First-principles data

## Co2O9Sr3Ti in C2, #5
r2SCAN+U results
single-crystal elastic constant C44: 74.8 GPa
single-crystal elastic constant C55: 76.0 GPa
single-crystal elastic constant C66: 84.1 GPa
single-crystal elastic constant C15: 11.2 GPa
single-crystal elastic constant C25: -14.1 GPa
single-crystal elastic constant C35: -5.7 GPa

## AlFe5 in C2/m, #12
DFT-r2SCAN results
single-crystal elastic constant C46: 20.7 GPa

## CaFeGe2O6 in C2/c
r2SCAN+U results
single-crystal elastic constant C11: 205 GPa
single-crystal elastic constant C12: 80.1 GPa
single-crystal elastic constant C13: 75.7 GPa
single-crystal elastic constant C22: 139 GPa
single-crystal elastic constant C23: 67.6 GPa
single-crystal elastic constant C33: 214 GPa

## RhScSi in Pnma, #62
DFT-r2SCAN results
single-crystal elastic constant C44: 100 GPa
single-crystal elastic constant C55: 85.2 GPa
single-crystal elastic constant C66: 96.6 GPa

## C14H28MnN6O4S2 in P-1, #2
r2SCAN+rVV10 results
single-crystal elastic constant C11: 25.2 GPa
single-crystal elastic constant C12: 13.5 GPa
single-crystal elastic constant C13: 11.2 GPa
single-crystal elastic constant C22: 19.9 GPa
single-crystal elastic constant C23: 10.7 GPa
single-crystal elastic constant C33: 22.1 GPa

## half-Heusler BiNiTm
DFT-r2SCAN results
single-crystal elastic constant C11: 188 GPa
single-crystal elastic constant C12: 45.1 GPa
single-crystal elastic constant C44: 51.1 GPa

## OTi2Zr in Cmmm, #65
DFT-r2SCAN results
single-crystal elastic constant C11: 292 GPa
single-crystal elastic constant C12: 79.5 GPa
single-crystal elastic constant C13: 55.6 GPa
single-crystal elastic constant C22: 316 GPa
single-crystal elastic constant C23: 95.1 GPa
single-crystal elastic constant C33: 308 GPa

## C11H7N5 in Cc, #9
r2SCAN+rVV10 results
single-crystal elastic constant C11: 32.1 GPa
single-crystal elastic constant C12: 16.3 GPa
single-crystal elastic constant C13: 4.3 GPa
single-crystal elastic constant C22: 29.9 GPa
single-crystal elastic constant C23: 3.4 GPa
single-crystal elastic constant C33: 21.0 GPa

## In2La3Mg in P-3m1, #164
DFT-r2SCAN results
single-crystal elastic constant C11: 87.5 GPa
single-crystal elastic constant C12: 31.3 GPa
single-crystal elastic constant C13: 18.2 GPa
single-crystal elastic constant C33: 97.2 GPa
single-crystal elastic constant C44: 19.1 GPa
single-crystal elastic constant C14: -13.3 GPa

## AlCaPdSr in R3m, #160
r2SCAN+rVV10 results
single-crystal elastic constant C11: 49.5 GPa
single-crystal elastic constant C12: 35.0 GPa
single-crystal elastic constant C13: 17.9 GPa
single-crystal elastic constant C33: 28.4 GPa
single-crystal elastic constant C44: 7.1 GPa
single-crystal elastic constant C14: 3.1 GPa

## As2MnRu in Pmn21, #31
DFT-r2SCAN results
single-crystal elastic constant C44: 104 GPa
single-crystal elastic constant C55: 49.0 GPa
single-crystal elastic constant C66: 91.4 GPa

## Cu2PtZn in P4/mmm, #123
DFT-r2SCAN results
single-crystal elastic constant C11: 244 GPa
single-crystal elastic constant C12: 150 GPa
single-crystal elastic constant C13: 148 GPa
single-crystal elastic constant C33: 242 GPa
single-crystal elastic constant C44: 102 GPa
single-crystal elastic constant C66: 88.6 GPa

## Ti3Au4Al2 in P-3m1
DFT-r2SCAN results
single-crystal elastic constant C11: 214 GPa
single-crystal elastic constant C12: 118 GPa
single-crystal elastic constant C13: 97.4 GPa
single-crystal elastic constant C33: 249 GPa
single-crystal elastic constant C44: 26.4 GPa
single-crystal elastic constant C14: -27.1 GPa

## Ca2Ga5Ir3 in Ibam, #72
DFT-r2SCAN results
single-crystal elastic constant C44: 58.5 GPa
single-crystal elastic constant C55: 47.3 GPa
single-crystal elastic constant C66: 43.4 GPa

## Cr5NiS8 in P2/m, #10
DFT-r2SCAN results
single-crystal elastic constant C11: 156 GPa
single-crystal elastic constant C12: 49.9 GPa
single-crystal elastic constant C13: 46.6 GPa
single-crystal elastic constant C22: 172 GPa
single-crystal elastic constant C23: 46.3 GPa
single-crystal elastic constant C33: 133 GPa

## Ca2Co5Si4 in Fmmm, #69
DFT-r2SCAN results
single-crystal elastic constant C11: 235 GPa
single-crystal elastic constant C12: 51.5 GPa
single-crystal elastic constant C13: 86.3 GPa
single-crystal elastic constant C22: 166 GPa
single-crystal elastic constant C23: 98.1 GPa
single-crystal elastic constant C33: 226 GPa

## BiLa2Pd2 in P4/mbm, #127
r2SCAN+rVV10 results
single-crystal elastic constant C11: 118 GPa
single-crystal elastic constant C12: 54.2 GPa
single-crystal elastic constant C13: 66.5 GPa
single-crystal elastic constant C33: 116 GPa
single-crystal elastic constant C44: 17.2 GPa
single-crystal elastic constant C66: 24.3 GPa

## Bi2CoO8Pt in Cmmm, #65
r2SCAN+U results
single-crystal elastic constant C44: 76.9 GPa
single-crystal elastic constant C55: 74.8 GPa
single-crystal elastic constant C66: 25.0 GPa

## AlCo4Ti5 in P4/mmm, #123
DFT-r2SCAN results
single-crystal elastic constant C11: 250 GPa
single-crystal elastic constant C12: 89.3 GPa
single-crystal elastic constant C13: 112 GPa
single-crystal elastic constant C33: 221 GPa
single-crystal elastic constant C44: 93.3 GPa
single-crystal elastic constant C66: 93.5 GPa

## SeSr4Te3 in P2/c, #13
r2SCAN+rVV10 results
single-crystal elastic constant C44: 32.9 GPa
single-crystal elastic constant C55: 33.0 GPa
single-crystal elastic constant C66: 25.3 GPa
single-crystal elastic constant C15: -10.9 GPa
single-crystal elastic constant C25: 10.8 GPa
single-crystal elastic constant C35: 0.0 GPa

## Ni2RuZn in P4/mmm
DFT-r2SCAN results
single-crystal elastic constant C11: 353 GPa
single-crystal elastic constant C12: 96.2 GPa
single-crystal elastic constant C13: 176 GPa
single-crystal elastic constant C33: 256 GPa
single-crystal elastic constant C44: 137 GPa
single-crystal elastic constant C66: 83.1 GPa

## Mn5O8 in C2/m, #12
r2SCAN+U results
single-crystal elastic constant C44: 93.0 GPa
single-crystal elastic constant C55: 54.7 GPa
single-crystal elastic constant C66: 31.0 GPa
single-crystal elastic constant C15: 8.6 GPa
single-crystal elastic constant C25: -6.0 GPa
single-crystal elastic constant C35: -49.5 GPa

## AlInS4Zn in I-4, #82
DFT-r2SCAN results
single-crystal elastic constant C16: -2.0 GPa

## Al3NiRh2Zr3 in P-62m, #189
DFT-r2SCAN results
single-crystal elastic constant C11: 234 GPa
single-crystal elastic constant C12: 94.7 GPa
single-crystal elastic constant C13: 139 GPa
single-crystal elastic constant C33: 191 GPa
single-crystal elastic constant C44: 88.6 GPa

## SrPd4O8 in R-3m
DFT-r2SCAN results
single-crystal elastic constant C11: 203 GPa
single-crystal elastic constant C12: 73.8 GPa
single-crystal elastic constant C13: 44.0 GPa
single-crystal elastic constant C33: 95.3 GPa
single-crystal elastic constant C44: 21.3 GPa
single-crystal elastic constant C14: -6.3 GPa

## calcium sulfoaluminate in I-4, #82
DFT-r2SCAN results
single-crystal elastic constant C16: -0.7 GPa

## FKO4SSn in P-1, #2
DFT-r2SCAN results
single-crystal elastic constant C44: 14.3 GPa
single-crystal elastic constant C55: 13.3 GPa
single-crystal elastic constant C66: 14.1 GPa
single-crystal elastic constant C14: 3.0 GPa
single-crystal elastic constant C15: 3.4 GPa
single-crystal elastic constant C16: 0.4 GPa

## chalcopyrite AgAlS2 in I-42d
DFT-r2SCAN results
single-crystal elastic constant C11: 92.0 GPa
single-crystal elastic constant C12: 60.8 GPa
single-crystal elastic constant C13: 61.2 GPa
single-crystal elastic constant C33: 82.7 GPa
single-crystal elastic constant C44: 24.5 GPa
single-crystal elastic constant C66: 32.1 GPa

## CrMn3Se6 in R3, #146
DFT-r2SCAN results
single-crystal elastic constant C11: 112 GPa
single-crystal elastic constant C12: 53.7 GPa
single-crystal elastic constant C13: 54.5 GPa
single-crystal elastic constant C33: 105 GPa
single-crystal elastic constant C44: 28.8 GPa
single-crystal elastic constant C14: -0.9 GPa

## ScSe2Zr in Imm2, #44
DFT-r2SCAN results
single-crystal elastic constant C11: 202 GPa
single-crystal elastic constant C12: 66.4 GPa
single-crystal elastic constant C13: 58.2 GPa
single-crystal elastic constant C22: 190 GPa
single-crystal elastic constant C23: 64.2 GPa
single-crystal elastic constant C33: 170 GPa

## Y4PtTe2Se in P2/m
r2SCAN+rVV10 results
single-crystal elastic constant C44: 47.7 GPa
single-crystal elastic constant C55: 43.1 GPa
single-crystal elastic constant C66: 36.6 GPa
single-crystal elastic constant C15: -12.9 GPa
single-crystal elastic constant C25: 19.7 GPa
single-crystal elastic constant C35: -1.1 GPa

## BiRhTe in P213, #198
DFT-r2SCAN results
single-crystal elastic constant C11: 204 GPa
single-crystal elastic constant C12: 52.3 GPa
single-crystal elastic constant C44: 50.6 GPa